First-principles data

HgHS (P21/c) by G0W0@r2SCAN -> electrons' onset of fast impact ionisation by G0W0 6 eV, holes' onset of fast impact ionisation by G0W0 8.0 eV, lifetime of electrons 15 eV above the conduction bottom by G0W0 0.64 fs, calculated band gap by G0W0, as the ionisation rates use it 2.63 eV